Computed values

crystal  symmetry  functional  electronic heat capacity coefficient γ [mJ/(mol K²)]
Hf2NbC2N  I4mm  PBEsol+DMFT  4.182